DFT results

DFT-r2SCAN gives Sr8Ni4O15 in Pmmm, No. 47 a unit cell volume (27 atoms) of 354.2 Å³.